First-principles data

rhombohedral InGaO3 (indium gallium oxide) (space group No. 148); PET-OMAD-S (machine-learned potential); cell volume V (hexagonal axes) 335.8 Å³; number of atoms in the cell 30
ErScZr2Ru4 (space group P4/mmm); r2SCAN meta-GGA; cell volume V 139.2 Å³; number of atoms in the cell 8; volume per atom 17.40 Å³
antifluorite Mg2Si; HSE06 hybrid DFT; unit cell volume 253.5 Å³; number of formula units Z 4; volume per atom 21.13 Å³
monoclinic Cd3HgTe4 (cadmium mercury telluride) (space group No. 7); r2SCAN meta-GGA; conventional cell volume 565.3 Å³; number of formula units Z 2
monoclinic Sn2PbSiGe4 (space group No. 6); r2SCAN meta-GGA; volume of the conventional unit cell (8 atoms) 219.9 Å³; volume per atom 27.49 Å³
cubic AgPb3Se3Br (space group No. 221); r²SCAN+rVV10; cell volume V 223.1 Å³; number of formula units Z 1
cubic SmN (samarium nitride) (space group No. 225); r2SCAN meta-GGA; cell volume V (8 atoms) 129.8 Å³
rhombohedral Cs3GdS6 (cesium gadolinium sulfide) (space group No. 155); DFT (PBE); conventional cell volume (hexagonal axes) 1226 Å³; number of formula units Z 3
orthorhombic In3Ga2AlSb6 (indium gallium aluminum antimonide) (space group No. 21); r2SCAN meta-GGA; unit-cell volume 768.5 Å³; number of atoms in the cell 24
monoclinic Li4Ba2PbO6 (lithium barium lead oxide) (space group No. 11); r2SCAN meta-GGA; unit cell volume 358.8 Å³; number of formula units Z 2
Sr3V2O8 (space group R-3m); r2SCAN meta-GGA; cell volume (hexagonal axes) 548.2 Å³; number of formula units Z 3; volume per atom 14.06 Å³
trigonal AuCuSbBi (space group No. 156); DFT (PBEsol); volume of the conventional unit cell 87.59 Å³; number of atoms in the cell 4